Calculated properties

r²SCAN gives B3NPAs (Cm) a volume of the conventional unit cell (12 atoms) of 131.2 Å³. r²SCAN gives ZnPtRu2Cu (C2/c) a volume of the conventional unit cell of 271.8 Å³, a number of atoms in the cell of 20 and a volume per atom of 13.59 Å³. PET-OMat-S (machine-learned potential) predicts that SnPbLa2S6 (P2_1/c) has a volume of the conventional unit cell of 515.3 Å³ and a number of formula units Z of 2. PBEsol gives NbLi2PO6 (R-3) a volume of the conventional unit cell (hexagonal axes) of 266.2 Å³ and a number of formula units Z of 3. r²SCAN predicts that CoMn2Ge (Imm2) has a volume of the conventional unit cell of 105.0 Å³ and a number of formula units Z of 2. GFN1-xTB (tight binding) gives AlB3As4 (Imm2) (remark: doubtful: it relaxed to a cell whose proportions differ from the given one's by over 8%) a volume of the conventional unit cell (16 atoms) of 266.5 Å³. r²SCAN gives PdBe3 (P63/mmc) a volume of the conventional unit cell of 77.68 Å³ and a number of formula units Z of 2. r²SCAN+rVV10 predicts that InZnCaBr5 (C2/c) has a volume of the conventional unit cell (Z = 4) of 1045 Å³. rSCAN gives NiAs-type AlAs a volume of the conventional unit cell of 72.02 Å³ and a number of formula units Z of 2. PET-OMat-S (machine-learned potential) gives GaInB5Sb7 (R3m) a volume of the conventional unit cell (hexagonal axes, Z = 3) of 921.4 Å³. r²SCAN predicts that GaNi2Y (P6_3/mmc) has a volume of the conventional unit cell (Z = 2) of 130.5 Å³. r²SCAN+U+rVV10 gives Cr2MgF12 (P-1) a volume of the conventional unit cell (Z = 1) of 176.4 Å³.